Simulation summary

Calculations on InGa₂P₄H₃ [Cmc2₁, orthorhombic] with HSE06 yield a theoretical least direct gap of 2.26 eV, a density of 3.43 g/cm³ and an energy above competing phases of 77 meV/atom. Calculations on BAsH₂ [P3m1, trigonal] with r²SCAN yield a theoretical least direct gap of 4.05 eV. Calculations on NaCoTiO₄ [P6̄, hexagonal] with HSE06 yield a theoretical least direct gap of 3.44 eV. Calculations on K₂Be₅H₁₂ [P1, triclinic] with HSE06 yield a theoretical least direct gap of 5.26 eV. With r²SCAN+U+rVV10, we obtain for Tl₄MnI₆ [Im3̄m, cubic] a theoretical least direct gap of 2.55 eV. With HSE06, we obtain for Na₂C₃O₇ [C2, monoclinic] a theoretical least direct gap of 6.87 eV, a density of 2.17 g/cm³ and an energy above competing phases of 49 meV/atom. Calculations on RbZrAsS [R3m] with HSE06 yield a theoretical least direct gap of 1.67 eV and a density of 4.54 g/cm³. With HSE06, we obtain for KBaSb [P6₃/mmc, hexagonal] a theoretical least direct gap of 1.05 eV.